With r2SCAN meta-GGA, we obtain for double perovskite Ba2MnMoO6 a shear modulus of 67 GPa and a Young's modulus of 173 GPa.